{"compound": "DyNa3Cl6", "space_group": "P2_1/c", "system": "H_i defect", "method": "r2SCAN+rVV10 with HSE06 band edges", "remark": "4f levels left out", "transition level (+1/-1) above E_v [eV]": 3.77, "transition level (+1/-1) below E_c [eV]": 2.99}